Computed values

compound & symmetry & case & method & remark & result & experiment \\
\hline
Ba3Ga4Si2(110) & C2/m, #12 & 8.1 Å slab & r²SCAN & doubtful: the average over energy may be far from the value at the Fermi level itself, and can even change the other way & DOS near E_F (about ±0.2 eV) 0.575 states/eV per atom & - \\
tetragonal barium carbide & I4/mmm, #139 & - & the RPA on formation and cohesion (on r2SCAN's orbitals) & - & E_f (RPA) -0.20 eV atom⁻¹; RPA atomization energy per atom 5.53 eV atom⁻¹ & formation enthalpy -74.9 kJ/mol (298.15 K) \\
Hf2Ni3Al & P63/mmc & - & r²SCAN & - & principal EFG component V_zz at the Hf site 2.84 ×10²¹ V/m²; Hf-site field-gradient asymmetry parameter 0.00; magnitude of the Hf quadrupole coupling constant 232 MHz; Hf NQR frequency ν_NQR (highest line) 49.6 MHz; principal EFG component V_zz at the Ni site 0.18 ×10²¹ V/m²; Ni-site field-gradient asymmetry parameter 0.37 & - \\
Ag2Al2O5 & C2/m & (100) surface & r²SCAN & - & surface ionization potential 6.23 eV & - \\
SnBrCl & Pnma, #62 & - & r2SCAN+rVV10 & - & electron effective mass along the b axis 0.29 m_0; electron effective mass along [001] 1.4 m_0; electron effective mass along [100] 2.4 m_0 & - \\
Cu3VTe2S2 & Cmm2 & - & r²SCAN & - & average frequency weighted by the Cu partial VDOS 141 cm-1; average frequency weighted by the V partial VDOS 291 cm-1; average frequency weighted by the Te partial VDOS 122 cm-1; average frequency weighted by the S partial VDOS 278 cm-1 & - \\
V5ZnAl4 & P4/mmm & - & r²SCAN & - & average Bader charge of V 0.32 e; average Bader charge of Zn -0.59 e; average Bader charge of Al -0.25 e & - \\
Cs3ZnH5 & I4/mcm, #140 & - & HSE06 & - & theoretical direct band gap 3.70 eV; theoretical band gap with SOC 3.70 eV & - \\
SrHfSn2O6 & F-43m & - & HSE06 & - & volumetric mass density 7.306 g cm⁻³; avg. NN distance r_NN 2.205 Å; lattice parameter a 8.169 Å; mean distance between the Sn site and its first-shell neighbors 2.602 Å & - \\
R-3m SmSI(0001) on P42/mnm TiO2(101) & - & - & r2SCAN+rVV10 & - & work of separation 0.21 J/m²; minimum distance across the interface d_min 3.25 Å; interfacial dipole energy -0.11 eV & - \\
Pb2TiO(SeO3)2ClF & P2_1, #4 & - & r²SCAN & - & elastic tensor component C11 56.2 GPa; elastic tensor component C12 31.4 GPa; elastic tensor component C13 26.8 GPa; elastic tensor component C22 104 GPa; elastic tensor component C23 18.5 GPa; elastic tensor component C33 81.8 GPa & - \\
V2OCl4 & C2/m, #12 & - & r2SCAN+U+rVV10 & - & cell volume per atom 20.1 A^3/atom & - \\